DFT results

Crystal	Space group	Method	Result
triclinic Nb3Se5	#1	DFT-r2SCAN	plasma frequency ω_p 0.48 eV; rms electron group velocity at E_F 1.86 ×10⁵ m/s; interconnect figure of merit ρλ 428 ×10⁻¹⁶ Ω m²; lowest Drude plasma frequency 0.41 eV; maximum plasma energy ħω_p 0.55 eV; ρλ product along the best axis 331 ×10⁻¹⁶ Ω m²
Y6AuSe5	C2/m	DFT-r2SCAN	plasma frequency ω_p 2.32 eV; rms electron group velocity at E_F 4.05 ×10⁵ m/s; interconnect figure of merit ρλ 39.1 ×10⁻¹⁶ Ω m²; lowest Drude plasma frequency 2.20 eV; maximum plasma energy ħω_p 2.42 eV; ρλ product along the best axis 36.5 ×10⁻¹⁶ Ω m²
MnAu5	P4/mmm	DFT-r2SCAN	plasma frequency ω_p 7.28 eV; rms electron group velocity at E_F 10.7 ×10⁵ m/s; interconnect figure of merit ρλ 10.5 ×10⁻¹⁶ Ω m²; lowest Drude plasma frequency 7.11 eV; maximum plasma energy ħω_p 7.60 eV; ρλ product along the best axis 10.4 ×10⁻¹⁶ Ω m²
cubic Mg3Ni2Ga	#227	DFT-r2SCAN	plasma frequency ω_p 4.21 eV; rms electron group velocity at E_F 5.25 ×10⁵ m/s; interconnect figure of merit ρλ 15.3 ×10⁻¹⁶ Ω m²
rhombohedral Y3PdPt8	#160	DFT-r2SCAN	plasma frequency ω_p 3.60 eV; rms electron group velocity at E_F 3.53 ×10⁵ m/s; interconnect figure of merit ρλ 14.9 ×10⁻¹⁶ Ω m²; lowest Drude plasma frequency 3.56 eV; maximum plasma energy ħω_p 3.69 eV; ρλ product along the best axis 14.7 ×10⁻¹⁶ Ω m²
CuMg4O5	I4/mmm	r2SCAN+U	plasma frequency ω_p 1.36 eV; rms electron group velocity at E_F 3.32 ×10⁵ m/s; interconnect figure of merit ρλ 93.4 ×10⁻¹⁶ Ω m²; lowest Drude plasma frequency 0.08 eV; maximum plasma energy ħω_p 1.67 eV; ρλ product along the best axis 62.3 ×10⁻¹⁶ Ω m²
rhombohedral Mg2Pd3Si	#166	DFT-r2SCAN	plasma frequency ω_p 3.43 eV; rms electron group velocity at E_F 5.98 ×10⁵ m/s; interconnect figure of merit ρλ 27.1 ×10⁻¹⁶ Ω m²; lowest Drude plasma frequency 2.56 eV; maximum plasma energy ħω_p 4.71 eV; ρλ product along the best axis 15.4 ×10⁻¹⁶ Ω m²
AgIn5Te8	F-43m	r2SCAN+rVV10	plasma frequency ω_p 0.58 eV; rms electron group velocity at E_F 3.28 ×10⁵ m/s; interconnect figure of merit ρλ 708 ×10⁻¹⁶ Ω m²
monoclinic Ni2CoS6	#12	r2SCAN+rVV10	plasma frequency ω_p 2.53 eV; rms electron group velocity at E_F 3.79 ×10⁵ m/s; interconnect figure of merit ρλ 32.9 ×10⁻¹⁶ Ω m²; lowest Drude plasma frequency 1.63 eV; maximum plasma energy ħω_p 3.03 eV; ρλ product along the best axis 25.3 ×10⁻¹⁶ Ω m²
Y8Ge3TeSe4	R-3m	r2SCAN+rVV10	plasma frequency ω_p 3.55 eV; rms electron group velocity at E_F 7.36 ×10⁵ m/s; interconnect figure of merit ρλ 28.9 ×10⁻¹⁶ Ω m²; lowest Drude plasma frequency 3.54 eV; maximum plasma energy ħω_p 3.57 eV; ρλ product along the best axis 28.8 ×10⁻¹⁶ Ω m²
orthorhombic Na2CuZnF8	#65	DFT-r2SCAN	plasma frequency ω_p 0.84 eV; rms electron group velocity at E_F 0.90 ×10⁵ m/s; interconnect figure of merit ρλ 65.7 ×10⁻¹⁶ Ω m²; lowest Drude plasma frequency 0.37 eV; maximum plasma energy ħω_p 1.19 eV; ρλ product along the best axis 33.8 ×10⁻¹⁶ Ω m²
tetragonal La8NiIr5	#82	DFT-r2SCAN	plasma frequency ω_p 2.59 eV; rms electron group velocity at E_F 3.87 ×10⁵ m/s; interconnect figure of merit ρλ 30.0 ×10⁻¹⁶ Ω m²; lowest Drude plasma frequency 2.50 eV; maximum plasma energy ħω_p 2.64 eV; ρλ product along the best axis 29.1 ×10⁻¹⁶ Ω m²
hexagonal GdHg3	#194	DFT-r2SCAN	plasma frequency ω_p 4.65 eV; rms electron group velocity at E_F 6.42 ×10⁵ m/s; interconnect figure of merit ρλ 15.7 ×10⁻¹⁶ Ω m²; lowest Drude plasma frequency 4.43 eV; maximum plasma energy ħω_p 4.75 eV; ρλ product along the best axis 15.1 ×10⁻¹⁶ Ω m²
tetragonal CaSn2Ge	#123	DFT-r2SCAN	plasma frequency ω_p 5.57 eV; rms electron group velocity at E_F 9.56 ×10⁵ m/s; interconnect figure of merit ρλ 16.4 ×10⁻¹⁶ Ω m²; lowest Drude plasma frequency 5.37 eV; maximum plasma energy ħω_p 5.67 eV; ρλ product along the best axis 16.4 ×10⁻¹⁶ Ω m²
orthorhombic Ru2RhGa3	#65	DFT-r2SCAN	plasma frequency ω_p 5.97 eV; rms electron group velocity at E_F 5.83 ×10⁵ m/s; interconnect figure of merit ρλ 9.82 ×10⁻¹⁶ Ω m²; lowest Drude plasma frequency 5.46 eV; maximum plasma energy ħω_p 6.33 eV; ρλ product along the best axis 8.28 ×10⁻¹⁶ Ω m²
hexagonal HoV6Sn6	#191	DFT-r2SCAN	plasma frequency ω_p 1.92 eV; rms electron group velocity at E_F 3.08 ×10⁵ m/s; interconnect figure of merit ρλ 44.5 ×10⁻¹⁶ Ω m²; lowest Drude plasma frequency 1.67 eV; maximum plasma energy ħω_p 2.03 eV; ρλ product along the best axis 40.7 ×10⁻¹⁶ Ω m²
monoclinic Fe3GaB	#12	DFT-r2SCAN	plasma frequency ω_p 2.53 eV; rms electron group velocity at E_F 2.71 ×10⁵ m/s; interconnect figure of merit ρλ 22.4 ×10⁻¹⁶ Ω m²; lowest Drude plasma frequency 2.13 eV; maximum plasma energy ħω_p 2.78 eV; ρλ product along the best axis 19.5 ×10⁻¹⁶ Ω m²
rhombohedral Hf2SbAs	#160	DFT-r2SCAN	plasma frequency ω_p 0.95 eV; rms electron group velocity at E_F 3.58 ×10⁵ m/s; interconnect figure of merit ρλ 208 ×10⁻¹⁶ Ω m²; lowest Drude plasma frequency 0.67 eV; maximum plasma energy ħω_p 1.06 eV; ρλ product along the best axis 169 ×10⁻¹⁶ Ω m²
Ba2PdAu3Sb4	P-4m2	r2SCAN+rVV10	plasma frequency ω_p 3.86 eV; rms electron group velocity at E_F 6.19 ×10⁵ m/s; interconnect figure of merit ρλ 22.1 ×10⁻¹⁶ Ω m²; lowest Drude plasma frequency 2.53 eV; maximum plasma energy ħω_p 4.38 eV; ρλ product along the best axis 17.7 ×10⁻¹⁶ Ω m²
Mn2GaAl	P4/mmm	DFT-r2SCAN	plasma frequency ω_p 3.73 eV; rms electron group velocity at E_F 4.65 ×10⁵ m/s; interconnect figure of merit ρλ 17.7 ×10⁻¹⁶ Ω m²; lowest Drude plasma frequency 2.93 eV; maximum plasma energy ħω_p 4.95 eV; ρλ product along the best axis 10.3 ×10⁻¹⁶ Ω m²
monoclinic TaPd6Ag3	#11	DFT-r2SCAN	plasma frequency ω_p 3.20 eV; rms electron group velocity at E_F 4.03 ×10⁵ m/s; interconnect figure of merit ρλ 21.3 ×10⁻¹⁶ Ω m²; lowest Drude plasma frequency 2.71 eV; maximum plasma energy ħω_p 3.45 eV; ρλ product along the best axis 17.2 ×10⁻¹⁶ Ω m²
tetragonal Hf2Pd2Al	#127	DFT-r2SCAN	plasma frequency ω_p 3.97 eV; rms electron group velocity at E_F 4.57 ×10⁵ m/s; interconnect figure of merit ρλ 15.4 ×10⁻¹⁶ Ω m²; lowest Drude plasma frequency 2.64 eV; maximum plasma energy ħω_p 5.79 eV; ρλ product along the best axis 7.89 ×10⁻¹⁶ Ω m²
B2 LiMg	#221	DFT-r2SCAN	plasma frequency ω_p 7.27 eV; rms electron group velocity at E_F 10.3 ×10⁵ m/s; interconnect figure of merit ρλ 9.84 ×10⁻¹⁶ Ω m²
orthorhombic Ca3Pd2Ga9	#71	DFT-r2SCAN	plasma frequency ω_p 3.85 eV; rms electron group velocity at E_F 6.31 ×10⁵ m/s; interconnect figure of merit ρλ 21.8 ×10⁻¹⁶ Ω m²; lowest Drude plasma frequency 3.56 eV; maximum plasma energy ħω_p 4.32 eV; ρλ product along the best axis 18.0 ×10⁻¹⁶ Ω m²
tetragonal Y2NiAl4Ge2	#139	DFT-r2SCAN	plasma frequency ω_p 3.77 eV; rms electron group velocity at E_F 5.38 ×10⁵ m/s; interconnect figure of merit ρλ 20.1 ×10⁻¹⁶ Ω m²; lowest Drude plasma frequency 1.88 eV; maximum plasma energy ħω_p 4.42 eV; ρλ product along the best axis 14.7 ×10⁻¹⁶ Ω m²
hexagonal Nb4InC2Sb	#187	DFT-r2SCAN	plasma frequency ω_p 4.02 eV; rms electron group velocity at E_F 5.23 ×10⁵ m/s; interconnect figure of merit ρλ 17.1 ×10⁻¹⁶ Ω m²; lowest Drude plasma frequency 2.16 eV; maximum plasma energy ħω_p 4.68 eV; ρλ product along the best axis 13.4 ×10⁻¹⁶ Ω m²
orthorhombic TaPdAu	#44	DFT-r2SCAN	plasma frequency ω_p 5.10 eV; rms electron group velocity at E_F 6.20 ×10⁵ m/s; interconnect figure of merit ρλ 12.2 ×10⁻¹⁶ Ω m²; lowest Drude plasma frequency 3.16 eV; maximum plasma energy ħω_p 6.78 eV; ρλ product along the best axis 7.46 ×10⁻¹⁶ Ω m²
tetragonal BaPdAs	#109	r2SCAN+rVV10	plasma frequency ω_p 3.13 eV; rms electron group velocity at E_F 4.22 ×10⁵ m/s; interconnect figure of merit ρλ 22.3 ×10⁻¹⁶ Ω m²; lowest Drude plasma frequency 2.44 eV; maximum plasma energy ħω_p 3.42 eV; ρλ product along the best axis 18.6 ×10⁻¹⁶ Ω m²
monoclinic Ca3CuZn	#12	DFT-r2SCAN	plasma frequency ω_p 3.70 eV; rms electron group velocity at E_F 4.46 ×10⁵ m/s; interconnect figure of merit ρλ 18.0 ×10⁻¹⁶ Ω m²; lowest Drude plasma frequency 2.81 eV; maximum plasma energy ħω_p 4.37 eV; ρλ product along the best axis 13.6 ×10⁻¹⁶ Ω m²
tetragonal VFeRhIr	#119	DFT-r2SCAN	plasma frequency ω_p 4.72 eV; rms electron group velocity at E_F 3.97 ×10⁵ m/s; interconnect figure of merit ρλ 9.18 ×10⁻¹⁶ Ω m²; lowest Drude plasma frequency 4.63 eV; maximum plasma energy ħω_p 4.89 eV; ρλ product along the best axis 8.62 ×10⁻¹⁶ Ω m²
orthorhombic Hf3CuO	#63	DFT-r2SCAN	plasma frequency ω_p 3.50 eV; rms electron group velocity at E_F 3.11 ×10⁵ m/s; interconnect figure of merit ρλ 14.0 ×10⁻¹⁶ Ω m²; lowest Drude plasma frequency 2.55 eV; maximum plasma energy ħω_p 4.78 eV; ρλ product along the best axis 8.26 ×10⁻¹⁶ Ω m²
Cu8ZnAl2	P-1	DFT-r2SCAN	plasma frequency ω_p 8.29 eV; rms electron group velocity at E_F 10.7 ×10⁵ m/s; interconnect figure of merit ρλ 7.91 ×10⁻¹⁶ Ω m²; lowest Drude plasma frequency 8.11 eV; maximum plasma energy ħω_p 8.46 eV; ρλ product along the best axis 7.63 ×10⁻¹⁶ Ω m²